First-principles data

BaCa2 in P-3m1 by r2SCAN → magnetization M 0.0 μB per atom
Rb2SrRu2O7 in I4/mmm by r2SCAN → magnetization M 0.0 μB per atom
Pa2AmO7 in R-3m by r2SCAN → magnetization M 0.0 μB per atom
V2Rh5Si in Pbam by r2SCAN → magnetization M 0.0 μB per atom